{"compound": "SrGaAlSe4", "space_group": "P4/nbm", "system": "hole carriers", "method": "HSE06+SOC", "Seebeck coefficient at 300 K and a carrier concentration of 1e+18 cm⁻³ [uV/K]": 616, "Seebeck coefficient at 300 K and a carrier concentration of 1e+19 cm⁻³ [uV/K]": 418, "Seebeck coefficient at 300 K and a carrier concentration of 1e+20 cm⁻³ [uV/K]": 224, "Seebeck coefficient at 300 K and a carrier concentration of 1e+21 cm⁻³ [uV/K]": 62}
{"compound": "ordered ZnSnAs1.5P0.5", "space_group": "C2", "system": "negative charge carriers (e⁻)", "method": "r2SCAN+SOC", "remark": "The undoped crystal's own electrons and holes change the coefficient by 10 μV/K or more up to 10¹⁸ per cm³ at 900 K, and the second set's often at heavier doping and lower temperature too. Those values hang on the gap, and on giving electrons and holes the same relaxation time. r2SCAN usually makes a gap too narrow. HSE06 gives these bands a gap of 0.95 eV", "Seebeck coefficient at 300 K and a carrier concentration of 1e+18 cm⁻³ [uV/K]": -131, "Seebeck coefficient at 300 K and a carrier concentration of 1e+19 cm⁻³ [uV/K]": -43, "Seebeck coefficient at 300 K and a carrier concentration of 1e+20 cm⁻³ [uV/K]": -73}
{"compound": "strontium zinc niobate", "space_group": "P-3m1", "system": "negative charge carriers (e⁻)", "method": "r2SCAN+SOC", "Seebeck coefficient at 300 K and a carrier concentration of 1e+18 cm⁻³ [uV/K]": -491, "Seebeck coefficient at 300 K and a carrier concentration of 1e+19 cm⁻³ [uV/K]": -297, "Seebeck coefficient at 300 K and a carrier concentration of 1e+20 cm⁻³ [uV/K]": -139, "Seebeck coefficient at 300 K and a carrier concentration of 1e+21 cm⁻³ [uV/K]": -92}
{"compound": "magnesium indium oxide", "space_group": "Imma", "system": "negative charge carriers (e⁻)", "method": "r2SCAN+SOC", "Seebeck coefficient at 300 K and a carrier concentration of 1e+18 cm⁻³ [uV/K]": -314, "Seebeck coefficient at 300 K and a carrier concentration of 1e+19 cm⁻³ [uV/K]": -136, "Seebeck coefficient at 300 K and a carrier concentration of 1e+20 cm⁻³ [uV/K]": -36}
{"compound": "LaBO3", "space_group": "Pnma", "system": "holes", "method": "HSE06+SOC", "Seebeck coefficient at 300 K and a carrier concentration of 1e+18 cm⁻³ [uV/K]": 709, "Seebeck coefficient at 300 K and a carrier concentration of 1e+19 cm⁻³ [uV/K]": 510, "Seebeck coefficient at 300 K and a carrier concentration of 1e+20 cm⁻³ [uV/K]": 314, "Seebeck coefficient at 300 K and a carrier concentration of 1e+21 cm⁻³ [uV/K]": 124}
{"compound": "CsAs4F13", "space_group": "I-4", "system": "electrons", "method": "HSE06+SOC", "Seebeck coefficient at 300 K and a carrier concentration of 1e+18 cm⁻³ [uV/K]": -649, "Seebeck coefficient at 300 K and a carrier concentration of 1e+19 cm⁻³ [uV/K]": -450, "Seebeck coefficient at 300 K and a carrier concentration of 1e+20 cm⁻³ [uV/K]": -254, "Seebeck coefficient at 300 K and a carrier concentration of 1e+21 cm⁻³ [uV/K]": -76}
{"compound": "Ga8SbAs7", "space_group": "F-43m", "system": "holes", "method": "HSE06+SOC", "Seebeck coefficient at 300 K and a carrier concentration of 1e+18 cm⁻³ [uV/K]": 418, "Seebeck coefficient at 300 K and a carrier concentration of 1e+19 cm⁻³ [uV/K]": 228, "Seebeck coefficient at 300 K and a carrier concentration of 1e+20 cm⁻³ [uV/K]": 85, "Seebeck coefficient at 300 K and a carrier concentration of 1e+21 cm⁻³ [uV/K]": 33}
{"compound": "Zr2TiSnO8", "space_group": "P2", "system": "hole carriers", "method": "r2SCAN+SOC", "Seebeck coefficient at 300 K and a carrier concentration of 1e+18 cm⁻³ [uV/K]": 724, "Seebeck coefficient at 300 K and a carrier concentration of 1e+19 cm⁻³ [uV/K]": 526, "Seebeck coefficient at 300 K and a carrier concentration of 1e+20 cm⁻³ [uV/K]": 332, "Seebeck coefficient at 300 K and a carrier concentration of 1e+21 cm⁻³ [uV/K]": 156}